DFT results

crystal	space group	theory	result
CsAgF4	Cmc21	r2SCAN+rVV10	volume of the conventional unit cell 489.4 Å³; number of formula units Z 4
tetragonal Al8Co2PtNi	#89	GGA-PBE	cell volume V 176.9 Å³; number of formula units Z 1
MgZn5S2Se4	Cm	PET-OMAD-S (machine-learned potential)	unit cell volume 524.8 Å³; number of atoms in the cell 24
orthorhombic NaLi2Ba3SbBi2	#38	MACE-MPA-0 (machine-learned potential)	unit cell volume 624.4 Å³; number of atoms in the cell 18
VW2B2	P4/mbm	SCAN	unit cell volume (Z = 2) 106.9 Å³; volume per atom 10.69 Å³
monoclinic BaPtC4N4	#12	r2SCAN+rVV10	unit-cell volume 469.4 Å³; number of formula units Z 2
hexagonal VHfS4	#187	PBE+D3(BJ)	unit cell volume 113.6 Å³; number of formula units Z 1; volume per atom 18.94 Å³
W4S7Se	P3m1	GFN1-xTB (tight binding)	volume of the unit cell 207.0 Å³; number of formula units Z 1
trigonal Al3CuPt	#164	SevenNet-l3i5 (machine-learned potential)	unit-cell volume (Z = 2) 157.4 Å³
orthorhombic Al4MoTi	#38	PW91	unit cell volume (12 atoms) 189.2 Å³
monoclinic Rb2GeSe3	#12	GGA-PBEsol	unit cell volume (24 atoms) 808.0 Å³
monoclinic PtRu2Nb	#12	GGA-PBEsol	unit-cell volume (Z = 2) 116.2 Å³
orthorhombic AgSbS3	#63	MACE-MPA-0 (machine-learned potential)	volume of the unit cell (20 atoms) 451.3 Å³
rhombohedral NbErO2	#166	MACE-MPA-0 (machine-learned potential)	volume of the unit cell (hexagonal axes) 147.4 Å³; number of formula units Z 3; volume per atom 12.28 Å³
hexagonal NbTaC2	#187	GGA-PBEsol	volume of the conventional unit cell 51.58 Å³; number of formula units Z 1; volume per atom 12.90 Å³
monoclinic Al3GaSc2N6	#12	GGA-PBE	unit-cell volume (Z = 2) 236.4 Å³
orthorhombic Zn3MgO4	#26	r2SCAN+rVV10	unit cell volume (32 atoms) 375.7 Å³; volume per atom 11.74 Å³
Nb4ZnGeC2	P-6m2	GGA-PBEsol	unit cell volume (Z = 1) 113.3 Å³; volume per atom 14.17 Å³
post-perovskite IrCaO3	-	r²SCAN	cell volume (Z = 4) 226.0 Å³
rhombohedral NaNCO	#160	HSE	volume of the unit cell (hexagonal axes) 173.8 Å³; number of formula units Z 3; volume per atom 14.48 Å³
tetragonal NiCo5	#123	r²SCAN	cell volume V 65.70 Å³; number of formula units Z 1; volume per atom 10.95 Å³
tetragonal InCa	#139	r2SCAN+rVV10	unit cell volume (Z = 8) 444.5 Å³
orthorhombic Be2PN3	#36	r2SCAN+rVV10	cell volume V 186.7 Å³; number of atoms in the cell 24
orthorhombic AlTiAs	#43	PET-OMat-S (machine-learned potential)	volume of the conventional unit cell (Z = 8) 383.9 Å³